Simulation summary

compound	space group	method	unit-cell volume (Z = 2) [Å³]	volume per atom [Å³]
GeHf2O6	C222, no. 21	MACE-MPA-0 (machine-learned potential)	399.4	22.19